DFT results

r2SCAN predicts that the sulfur interstitial in TaHfC2 (space group R-3m) (remark: with one C atom pushed out of its site) has a volume that one added S atom takes up of 22.2 Å³.